{"compound": "VP2", "space_group": "C2/m", "method": "r2SCAN", "nearest-neighbour P–P distance [angstrom]": 2.22, "shortest V–P bond length [angstrom]": 2.42}
{"compound": "NaCeSn2Cl8", "space_group": "P-1", "method": "r2SCAN+U", "shortest Sn–Cl bond length [angstrom]": 2.56, "shortest Ce–Cl bond length [angstrom]": 2.77, "shortest Na–Cl bond length [angstrom]": 2.85}
{"compound": "Cu2InF6", "space_group": "Pnnm", "method": "r2SCAN+U", "shortest Cu–F bond length [angstrom]": 1.99, "shortest In–F bond length [angstrom]": 2.08}
{"compound": "Li3GdAs2", "space_group": "P-3m1", "method": "r2SCAN", "shortest Li–As bond length [angstrom]": 2.55, "nearest-neighbour Li–Li distance [angstrom]": 2.64, "shortest Gd–As bond length [angstrom]": 3.00}
{"compound": "C26H28CdN4O8", "space_group": "P-1", "method": "r2SCAN+rVV10", "shortest H–O bond length [angstrom]": 0.98, "shortest N–H bond length [angstrom]": 1.02, "shortest H–C bond length [angstrom]": 1.08, "shortest C–O bond length [angstrom]": 1.26, "shortest N–C bond length [angstrom]": 1.32, "nearest-neighbour C–C distance [angstrom]": 1.39}
{"compound": "Na2TeO4", "space_group": "Pbcn", "method": "r2SCAN", "shortest Te–O bond length [angstrom]": 1.85, "shortest Na–O bond length [angstrom]": 2.22}
{"compound": "RaLa2PdO5", "space_group": "P4/mbm", "method": "r2SCAN", "shortest Pd–O bond length [angstrom]": 2.02, "shortest La–O bond length [angstrom]": 2.36, "shortest Ra–O bond length [angstrom]": 2.99}
{"compound": "La3Ge3Br2", "space_group": "C2/m", "method": "r2SCAN+rVV10", "nearest-neighbour Ge–Ge distance [angstrom]": 2.54, "shortest La–Br bond length [angstrom]": 3.01, "shortest La–Ge bond length [angstrom]": 3.08}